First-principles data

According to r²SCAN, spinel cadmium indate in Fd-3m has an electronic contribution to the dielectric constant from r2SCAN of 4.38. According to r²SCAN, AlSiSe3 in R-3 has an electronic contribution to the dielectric constant from r2SCAN of 6.57. According to r²SCAN, beryllium aluminum selenide (BeAl2Se4) in Pnma has an electronic contribution to the dielectric constant from r2SCAN of 7.11. At the r²SCAN level, Bi2ZnO4 in C2/m shows an electronic contribution to the dielectric constant from r2SCAN of 5.45. At the r²SCAN level, BaTe2O6 in Cmcm shows an electronic contribution to the dielectric constant from r2SCAN of 4.16.